GGA-PBE predicts that Mn4Co8Ga3Ge (R-3m) has a volume of the unit cell (hexagonal axes) of 561.1 Å³, a number of formula units Z of 3 and a volume per atom of 11.69 Å³. r²SCAN gives Ni$_3$Si (Pm$\bar{3}$m) a volume of the unit cell of 41.60 Å³ and a number of atoms in the cell of 4. vdW-DF3-opt2 gives Ba$_4$N$_2$HI (R$\bar{3}$m) a volume of the unit cell (hexagonal axes) of 658.1 Å³ and a number of formula units Z of 3. LDA gives ZnNiRuSc (Pmmm) a volume of the unit cell of 53.06 Å³, a number of atoms in the cell of 4 and a volume per atom of 13.26 Å³.